{"compound": "AgCrSTe", "space_group": "Cm", "method": "PBEsol", "remark": "another spin order may be lower", "magnetic moment [μB per formula unit]": 3.01}
{"compound": "orthorhombic Co2(SeO3)F2", "space_group": "Pnma", "method": "r2SCAN+U", "magnetic moment [μB per formula unit]": 0.00}
{"compound": "Pb2BrF3", "space_group": "P-3m1", "method": "PBE", "magnetic moment [μB per formula unit]": 0.00}
{"compound": "hafnon (HfSiO4)", "method": "r2SCAN0", "magnetic moment [μB per formula unit]": 0.00}
{"compound": "triclinic CrHf(BO3)2", "space_group": "P-1", "method": "r2SCAN+U", "magnetic moment [μB per formula unit]": 0.00}
{"compound": "cubic LiYAl2", "space_group": "F-43m", "method": "r2SCAN", "magnetic moment [μB per formula unit]": 0.00}
{"compound": "triclinic Fe7Ti5O18", "space_group": "P1", "method": "r2SCAN+U", "magnetic moment [μB per formula unit]": 20.00}
{"compound": "orthorhombic BaY2ZnO5", "space_group": "Pnma", "method": "r2SCAN", "magnetic moment [μB per formula unit]": 0.00}
{"compound": "triclinic CaLu2O2F4", "space_group": "P-1", "method": "HSE06", "magnetic moment [μB per formula unit]": 0.00}
{"compound": "CeFeCoP2", "space_group": "I-4m2", "method": "r2SCAN", "magnetic moment [μB per formula unit]": 1.11}
{"compound": "SrLaMn2O6", "space_group": "R32", "method": "r2SCAN", "magnetic moment [μB per formula unit]": 7.0}
{"compound": "hexagonal Na3U2Sb4", "space_group": "P6_3/mcm", "method": "PBE", "magnetic moment [μB per formula unit]": 6.20}
{"compound": "trigonal ScNb2Ru3", "space_group": "P-3m1", "method": "r2SCAN", "magnetic moment [μB per formula unit]": 0.00}
{"compound": "monoclinic La2Zr2N3", "space_group": "C2/m", "method": "r2SCAN", "magnetic moment [μB per formula unit]": 0.00}
{"compound": "monoclinic LiAgSnS3", "space_group": "Cc", "method": "r2SCAN+rVV10", "magnetic moment [μB per formula unit]": 0.00}
{"compound": "tetragonal Li2BaHfS4", "space_group": "I-42m", "method": "r2SCAN+rVV10", "magnetic moment [μB per formula unit]": 0.00}
{"compound": "tetragonal CsLiIn", "space_group": "I-42m", "method": "r2SCAN", "magnetic moment [μB per formula unit]": 0.00}
{"compound": "monoclinic YAl3Se6", "space_group": "P2", "method": "r2SCAN+rVV10", "magnetic moment [μB per formula unit]": 0.00}
{"compound": "cubic HfZr3Co4Pt4In4", "space_group": "P-43m", "method": "mBEEF", "remark": "another spin order may be lower", "magnetic moment [μB per formula unit]": 7.76}
{"compound": "trigonal ZnMnSe2", "space_group": "P3m1", "method": "r2SCAN", "magnetic moment [μB per formula unit]": 0.00}
{"compound": "trigonal Cs4BaSr3Sb3AsO12", "space_group": "P3", "method": "r2SCAN", "magnetic moment [μB per formula unit]": 0.00}
{"compound": "hexagonal Y10Ge3Si3", "space_group": "P-62m", "method": "r2SCAN", "magnetic moment [μB per formula unit]": 0.00}
{"compound": "tetragonal KAuSe2", "space_group": "P4/mbm", "method": "r2SCAN+rVV10", "magnetic moment [μB per formula unit]": 0.00}
{"compound": "tetragonal LiCd2AlTe4", "space_group": "I-42m", "method": "r2SCAN+rVV10", "magnetic moment [μB per formula unit]": 0.00}
{"compound": "tetragonal MgZrN2", "space_group": "I4_1/amd", "method": "HSE06", "magnetic moment [μB per formula unit]": 0.00}
{"compound": "trigonal RbBa7Ru16O48", "space_group": "P-31m", "method": "r2SCAN", "magnetic moment [μB per formula unit]": 0.00}
{"compound": "CsCl-type HfCo", "method": "RPBE", "magnetic moment [μB per formula unit]": 0.95}
{"compound": "Nb3W3Mo3MnFe2", "space_group": "Imm2", "method": "PBEsol", "remark": "another spin order may be lower", "magnetic moment [μB per formula unit]": 1.90}
{"compound": "hexagonal RuRh", "space_group": "P-6m2", "method": "r2SCAN", "magnetic moment [μB per formula unit]": 0.00}
{"compound": "Hf5Co2Pt", "space_group": "I4/mcm", "method": "r2SCAN", "magnetic moment [μB per formula unit]": 0.00}
{"compound": "orthorhombic CaFeOS", "space_group": "Cmc2_1", "method": "MS2", "magnetic moment [μB per formula unit]": 0.00}
{"compound": "rhombohedral BiInSe3", "space_group": "R3m", "method": "optB86b-vdW", "magnetic moment [μB per formula unit]": 0.00}